First-principles data

1. tetragonal ZnCN$_{2}$(110)/orthorhombic LaYO$_{3}$(100): r2SCAN+rVV10 W$_{sep}$ 1.10 J/m2, shortest nearest-neighbor distance across the interface 1.94 angstrom, interface dipole Δ 1.27 eV
2. ordered Mg$_{0.5}$Zn$_{0.5}$Te in Pmn2$_{1}$: r2SCAN and r2SCAN+rVV10 (remark: signs depend on the cell's orientation) electronic EO coefficient r$_{13}$^el 2.76 pm/V, electronic EO coefficient r$_{51}$^el 2.81 pm/V, electronic EO coefficient r$_{23}$^el -2.57 pm/V, electronic EO coefficient r$_{42}$^el -2.55 pm/V, electronic EO coefficient r$_{33}$^el 0.13 pm/V
3. TlBe$_{2}$F$_{5}$ in C2/c, hole-type charge carriers: r2SCAN with spin–orbit coupling thermopower at 600 K for a doping level of 1e+18 cm⁻³ 830 μV K⁻¹, thermopower at 600 K for a doping level of 1e+19 cm⁻³ 631 μV K⁻¹, thermopower at 600 K for a doping level of 1e+20 cm⁻³ 433 μV K⁻¹, thermopower at 600 K for a doping level of 1e+21 cm⁻³ 232 μV K⁻¹
4. orthorhombic arsenic pentoxide, temperature: 300 K: r2SCAN frequency ω at which the normalized cumulative κ$_{L}$ reaches 50% 84 cm-1, frequency ω at which the normalized cumulative κ$_{L}$ reaches 90% 207 cm-1
5. HgZn2Se3 in Cc: ensemble Monte Carlo (on r2SCAN's valleys corrected by HSE06) electron drift velocity reduction from E$_{peak}$ to 2E_peak 33 %, maximum of the electron velocity–field curve 1.85 10⁷ cm/s, electric field to reach 90% of the maximum electron drift velocity 15 kV/cm, Monte Carlo electron mobility along the field 1200 cm²/Vs, electric field at peak electron drift velocity 19 kV/cm, average energy per electron in an electric field of 100 kV/cm 1.194 eV
6. PbO in Pmn21: r2SCAN+rVV10 effective mass of holes in the b direction 1.3 m0, m*$_{h}$,∥c 2.0 m0, m*$_{h}$,a 2.6 m0
7. Sc$_{2}$MgGe$_{2}$ in P4/mbm: r2SCAN average vacancy-set energy 1.77 eV
8. Mn4AuSiC2 in P-6m2: r2SCAN Drude plasma frequency 2.13 eV, Fermi velocity v$_{F}$ (rms) 2.37 ×10⁵ m/s, product of electrical resistivity ρ and carrier mean free path λ 30.7 ×10⁻¹⁶ Ω m², smallest principal plasma frequency 1.57 eV, largest principal plasma frequency 2.36 eV, resistivity–mean free path product along the best axis 25.4 ×10⁻¹⁶ Ω m²